{"compound": "C2H9N4O4PS", "space_group": "P-1", "method": "r2SCAN+rVV10", "C 2p orbital occupancy per atom": 1.8, "carbon 2p band centre (filled states only, valence band top at zero) [eV]": -6.32, "H 1s orbital occupancy per atom": 0.4, "hydrogen 1s band centre (filled states only, valence band top at zero) [eV]": -8.09, "P 3p orbital occupancy per atom": 1.1, "phosphorus 3p band centre (filled states only, valence band top at zero) [eV]": -6.22}
{"compound": "Y5Si3H", "space_group": "P6_3/mcm", "method": "DFT-r2SCAN", "Y 4d orbital occupancy per atom": 2.1, "DOS-weighted average of E − E_F over occupied Y 4d states [eV]": -2.25, "Si 3p orbital occupancy per atom": 3.2, "DOS-weighted average of E − E_F over occupied Si 3p states [eV]": -2.17, "H 1s orbital occupancy per atom": 1.2, "DOS-weighted average of E − E_F over occupied H 1s states [eV]": -5.44}